Task: estimate the rigid-ion Morse (force field) result for ilmenite-type MgGeO3 [R-3].
Answer: unit cell volume (hexagonal axes) 297.8 Å³, number of formula units Z 6 and volume per atom 9.925 Å³

Q: What does DFT-PBEsol give for CoPt8 [I4/mmm]?
A: The conventional cell volume is 263.3 Å³ and the number of formula units Z is 2.

Q: What does SevenNet-0+D3(BJ) (machine-learned potential) give for Sb4SSeTe4 [Cm]?
A: The volume of the conventional unit cell (20 atoms) is 586.0 Å³.

Task: estimate the r2SCAN+rVV10 result for K3H2At3 [P-1].
Answer: cell volume (8 atoms) 311.0 Å³

Q: What does DFT-r2SCAN give for the magnesium zinc fluoride Mg3Zn7F20 [P2/m]?
A: The cell volume V is 339.9 Å³ and the number of formula units Z is 1.

Task: estimate the MACE-MPA-0 (machine-learned potential) result for the scandium cobalt iron germanide ScCoFeGe2 [I-4m2].
Answer: unit-cell volume (10 atoms) 148.8 Å³

Q: What does r2SCAN+rVV10 give for Mg5CrAs4 [P21/m]?
A: The unit cell volume is 412.6 Å³, the number of formula units Z is 2 and the volume per atom is 20.63 Å³.

Q: What does DFT-PBEsol give for the europium gallium selenide EuGa2Se4 [Fddd]?
A: The conventional cell volume is 5647 Å³ and the number of formula units Z is 32.

Q: What does DFT-r2SCAN give for LiFeHfSnO6 [R3] (remark: not the ground state)?
A: The volume of the unit cell (hexagonal axes) is 337.2 Å³ and the number of atoms in the cell is 30.

Task: estimate the DFT-r2SCAN result for the lead indium zirconium oxide PbIn2ZrO6 [R32].
Answer: volume of the conventional unit cell (hexagonal axes) 407.5 Å³ and number of atoms in the cell 30

Q: What does r2SCAN+U give for the sodium silver cobalt fluoride Na2AgCoF7 [C2/c]?
A: The unit cell volume (Z = 4) is 591.8 Å³ and the volume per atom is 13.45 Å³.

Task: estimate the DFT-r2SCAN result for Ta2TiSiC4 [P3m1].
Answer: cell volume V (8 atoms) 103.5 Å³

Task: estimate the DFT-PBEsol result for the scandium aluminum nitride ScAlN2 [P3m1].
Answer: cell volume V 49.02 Å³ and number of atoms in the cell 4

Task: estimate the DFT-PBEsol result for La2O2Te [P-3m1].
Answer: unit cell volume 109.2 Å³, number of atoms in the cell 5 and volume per atom 21.84 Å³

Q: What does PBEsol+SOC give for zinc-blende SnGe?
A: The unit cell volume is 230.6 Å³, the number of formula units Z is 4 and the volume per atom is 28.82 Å³.

Q: What does DFT-PBEsol give for the hafnium zinc aluminum silicide Hf3ZnAl3Si2 [P-62m]?
A: The conventional cell volume (9 atoms) is 145.7 Å³.